MgSc$_{6}$C$_{2}$O$_{6}$ (space group Fm$\bar{3}$m, cubic); a learned potential, quasi-harmonic to first order, at constant pressure, on a structure that the potential relaxed and DFT didn't; molar heat capacity C$_{p}$ at 300 K using a machine-learning force field: 290 J/(mol K)